Computed values

Calculations on orthorhombic NiLiSiO4 [Imma, #74] with PBE+U (remark: another spin order may be lower) yield a magnetic moment of 1.00 μB/formula unit. Calculations on rhombohedral CrNb3N4 [R-3m, #166] with DFT-LDA (remark: doubtful; another spin order may be lower) yield a magnetic moment of 1.88 μB/formula unit. With r²SCAN+rVV10, we obtain for K6MnSb5S12 [C2] (remark: the magnetic order is undecided) a magnetic moment of 4.00 μB/formula unit. With AM05+U, we obtain for magnetite (triiron tetraoxide) a magnetic moment of 3.94 μB/formula unit. With rev-vdW-DF2, we obtain for tetragonal Re2Ta5Se2 [I4/mmm, #139] a magnetic moment of 0.00 μB/formula unit. Calculations on rhombohedral CdPoO3 [R3c, #161] with r2SCAN meta-GGA yield a magnetic moment of 0.00 μB/formula unit. Calculations on trigonal PdCoFe [P3m1, #156] with revTPSS (remark: another spin order may be lower) yield a magnetic moment of 4.81 μB/formula unit. Calculations on orthorhombic Ni7PtCoFe3 [Pmm2, #25] with HSE06 hybrid DFT (remark: another spin order may be lower) yield a magnetic moment of 17.96 μB/formula unit. With HSE06 hybrid DFT, we obtain for GdIn3 [Pm-3m] (remark: in its own antiferromagnetic order) a magnetic moment of 0.00 μB/formula unit. Calculations on trigonal Mn8SeTe7 [P3m1, #156] with TASK (remark: not the ground state) yield a magnetic moment of 40.0 μB/formula unit. Calculations on LiCoP [P4/nmm] with r2SCAN meta-GGA (remark: the magnetic order is undecided) yield a magnetic moment of 0.42 μB/formula unit. With r²SCAN+rVV10, we obtain for monoclinic TcCsBr6 [C2/m, #12] a magnetic moment of 2.31 μB/formula unit.